First-principles data

r²SCAN+rVV10 gives the orthorhombic MgB₄(100)/rhombohedral ZnTiO₃(0001) interface a work of separation (WoS) of 1.29 J m⁻² and a smallest cross-interface atomic separation of 2.03 Å.
r²SCAN+rVV10 predicts that the trigonal NiTe₂(0001)/α-W(110) interface, lattice match 3 has a work of separation (WoS) of 2.40 J m⁻², a smallest cross-interface atomic separation of 2.67 Å and a work function difference (NiTe₂ minus W) of -0.399 eV.
r²SCAN+rVV10 predicts that the cubic TiN(100)/rhombohedral Ti₈C₅(011̄2) interface has a work of separation (WoS) of 4.52 J m⁻², a smallest cross-interface atomic separation of 2.03 Å and a work function difference (TiN minus Ti₈C₅) of -1.21 eV.
r²SCAN+rVV10 gives the zinc-blende BeTe(110)/tetragonal ZnSnAs₂(110) interface an interfacial separation energy per unit area of 1.32 J m⁻², a min. cross-interface atomic distance of 2.22 Å and a potential step due to the interface dipole of -0.05 eV.
r²SCAN+rVV10 predicts that the hexagonal CrSb(101̄1)/cubic TiN(100) interface has a work of separation (WoS) of 2.05 J m⁻², a smallest cross-interface atomic separation of 1.94 Å and a work function difference (CrSb minus TiN) of 0.68 eV.
r²SCAN+rVV10 gives the hexagonal BaAgSb(101̄2)/rhombohedral KDyS₂(101̄1) interface a work of separation (WoS) of 0.538 J m⁻², a smallest cross-interface atomic separation of 2.51 Å and an interfacial dipole shift of 1.26 eV.
r²SCAN+rVV10 gives Pnma IrGe(001) on P63mc ZnO(11-20) (remark: this method failed a lab check: work of separation) a work of separation (WoS) of 1.60 J m⁻².
r²SCAN+rVV10 gives the hexagonal Ru₇B₃(0001)/cubic CuCl(111)A interface (remark: this method failed a lab check: work of separation) a work of separation (WoS) of 2.12 J m⁻².
r²SCAN+rVV10 gives the cubic SiGe(110)/cubic ScPdSb(110) interface a work of separation (WoS) of 1.89 J m⁻², a smallest cross-interface atomic separation of 2.45 Å and an interfacial dipole shift of 0.99 eV.
r²SCAN+rVV10 predicts that the cubic Yb(111)/trigonal HfS₂(0001) interface (remark: this method failed a lab check: work of separation) has a work of separation (WoS) of 2.55 J m⁻².
r²SCAN+rVV10 predicts that P4/nmm BiOBr(001) on F-43m ZnSe(100) has a work of separation (WoS) of 0.40 J m⁻², a smallest cross-interface atomic separation of 2.98 Å and an interfacial dipole shift of -0.41 eV.
r²SCAN+rVV10 predicts that the α-Al(110)/perovskite NdGaO₃(001) interface (remark: this method failed a lab check: work of separation) has a work of separation (WoS) of 1.87 J m⁻².
r²SCAN+rVV10 predicts that the hexagonal Zn(0001)/rhombohedral As(0001) interface has a work of separation (WoS) of 0.61 J m⁻², a smallest cross-interface atomic separation of 2.59 Å and a work function difference (Zn minus As) of -0.28 eV.
r²SCAN+rVV10 gives Pnma Ca2Si(011) on Fm-3m Rb2Te(110) a work of separation (WoS) of 0.593 J m⁻², a smallest cross-interface atomic separation of 3.00 Å and an interfacial dipole shift of 0.359 eV.
r²SCAN+rVV10 predicts that the Ca-terminated orthorhombic perovskite-type CaSnO₃(010)–Cr(110) interface (remark: this method failed a lab check: a work of adhesion's change between two substrates) has an interfacial cleavage energy of 1.32 J m⁻², a work of adhesion (lesser of the work of separation and twice the metal surface energy) of 1.32 J m⁻² and a contact angle θ of 125 degrees.
r²SCAN+rVV10 predicts that I4/mmm Pt2Si(101) on R-3m PtTe(0001) has a work of separation (WoS) of 1.75 J m⁻², a smallest cross-interface atomic separation of 2.60 Å and a work function difference (Pt₂Si minus PtTe) of 0.0707 eV.
r²SCAN+rVV10 predicts that Bi(0001) on V-ended V3Si(001) (A15 structure) has an interfacial cleavage energy of 1.74 J m⁻², a work of adhesion (lesser of the work of separation and twice the metal surface energy) of 0.62 J m⁻², a contact angle θ of 0 degrees and an interface spacing of 1.46 Å.
r²SCAN+rVV10 predicts that P63/mmc Hf(10-10) on P4/nbm BaAl2Te4(100) (remark: this method failed a lab check: work of separation) has a work of separation (WoS) of 1.86 J m⁻².
r²SCAN+rVV10 gives the tetragonal CuInS₂(110)/cubic CdTe(110) interface a work of separation (WoS) of 0.393 J m⁻², a smallest cross-interface atomic separation of 2.61 Å and an interfacial dipole shift of 0.501 eV.
r²SCAN+rVV10 gives the hexagonal LiO(101̄0)/β-Mg₂Si(111) interface a work of separation (WoS) of 1.40 J m⁻², a smallest cross-interface atomic separation of 1.90 Å and an interfacial dipole shift of -0.21 eV.
r²SCAN+rVV10 gives the tetragonal GeO₂(101)/trigonal SrGeTeO₆(0001) interface a work of separation (WoS) of 0.382 J m⁻², a smallest cross-interface atomic separation of 2.63 Å and an interfacial dipole shift of 0.932 eV.
r²SCAN+rVV10 gives the orthorhombic BaSiO₃(001)/cubic ZnS(110) interface a work of separation (WoS) of 0.873 J m⁻², a smallest cross-interface atomic separation of 2.01 Å and an interfacial dipole shift of -2.33 eV.
r²SCAN+rVV10 predicts that the B₂₇-TiB(001)/orthorhombic NiSi(111) interface has a work of separation (WoS) of 4.31 J m⁻² and a smallest cross-interface atomic separation of 1.86 Å.
r²SCAN+rVV10 gives the cubic KBr(100)/rhombohedral RhF₃(101̄4) interface a work of separation (WoS) of 1.07 J m⁻², a smallest cross-interface atomic separation of 2.34 Å and an interfacial dipole shift of -2.96 eV.
r²SCAN+rVV10 gives the cubic YMg(111)/cubic LaH₂(111) interface a work of separation (WoS) of 1.25 J m⁻², a smallest cross-interface atomic separation of 1.97 Å and a work function difference (YMg minus LaH₂) of 1.01 eV.
r²SCAN+rVV10 gives the rhombohedral Bi(011̄5)/cubic BaS(100) interface (remark: this method failed a lab check: work of separation) a work of separation (WoS) of 0.326 J m⁻².
r²SCAN+rVV10 gives the body-centered tetragonal In(110)/cubic RbI(110) interface, lattice match 3 (remark: this method failed a lab check: work of separation) a work of separation (WoS) of 0.263 J m⁻².
r²SCAN+rVV10 predicts that the monoclinic NdSe₂(100)/orthorhombic BaTiO₃(100) interface has a work of separation (WoS) of 0.80 J m⁻², a smallest cross-interface atomic separation of 2.75 Å and an interfacial dipole shift of -0.78 eV.
r²SCAN+rVV10 gives Fm-3m Rh(111) on P-3m1 AgScSe2(10-12) (remark: this method failed a lab check: work of separation) a work of separation (WoS) of 2.06 J m⁻².
r²SCAN+rVV10 gives the ZrO₂(111) (baddeleyite type)–Ta(110) interface (remark: this method failed a lab check: a work of adhesion's change between two substrates) an interfacial cleavage energy of 2.38 J m⁻², a work of adhesion (lesser of the work of separation and twice the metal surface energy) of 2.38 J m⁻² and a contact angle θ of 99.6 degrees.
r²SCAN+rVV10 predicts that the X2 oxyorthosilicate-type Y₂SiO₅(001)–CuZn(110) interface (remark: this method failed a lab check: a work of adhesion's change between two substrates) has an interfacial cleavage energy of 1.30 J m⁻², a work of adhesion (lesser of the work of separation and twice the metal surface energy) of 1.30 J m⁻² and a contact angle θ of 101 degrees.
r²SCAN+rVV10 gives the cubic YMg(111)/hexagonal GaS(0001) interface (remark: this method failed a lab check: work of separation) a work of separation (WoS) of 1.92 J m⁻².